Simulation summary

crystal, space group, functional, result
Ta3Ir4Zn, P4/mmm, DFT (r2SCAN), resistivity times mean free path along worst axis 10.5 ×10⁻¹⁶ Ω m²
YNiIrSi2, I-4m2, DFT (r2SCAN), resistivity times mean free path along worst axis 22.9 ×10⁻¹⁶ Ω m²
PdSn3, Cmcm, DFT (r2SCAN), resistivity times mean free path along worst axis 12.1 ×10⁻¹⁶ Ω m²
Pd2Cu2AgAu2, C2/m, DFT (r2SCAN), resistivity times mean free path along worst axis 14.9 ×10⁻¹⁶ Ω m²
Y2Rh5GaB2, P4/mbm, DFT (r2SCAN), resistivity times mean free path along worst axis 35.8 ×10⁻¹⁶ Ω m²
Pt2Te3, R-3m, r2SCAN+rVV10, resistivity times mean free path along worst axis 63.0 ×10⁻¹⁶ Ω m²
Sr3In2Ga9, Immm, DFT (r2SCAN), resistivity times mean free path along worst axis 21.4 ×10⁻¹⁶ Ω m²
Sr2Ni3AgSb4, P-4m2, DFT (r2SCAN), resistivity times mean free path along worst axis 27.4 ×10⁻¹⁶ Ω m²
NiRhPt2, P4/mmm, DFT (r2SCAN), resistivity times mean free path along worst axis 6.49 ×10⁻¹⁶ Ω m²; spin polarisation of current 5 %
MnPd2Zn, Pmmm, DFT (r2SCAN), resistivity times mean free path along worst axis 27.9 ×10⁻¹⁶ Ω m²
ordered W0.75Mo2.25Ge, Pm, DFT (r2SCAN), resistivity times mean free path along worst axis 12.1 ×10⁻¹⁶ Ω m²
Y6AuTe5, C2/m, r2SCAN+rVV10, resistivity times mean free path along worst axis 49.3 ×10⁻¹⁶ Ω m²